Calculated properties

GaCrCo2 in Fm-3m, j: 0.2, double counting: fixed, bands: r2scan, kelvin: 600 | r²SCAN+DMFT at 600 K with J = 0.2 eV and a fixed double counting (remark: with mostly assumed scattering) | paramagnet's electronic thermal conductivity at 600 K by DMFT 16.6 W/(m K)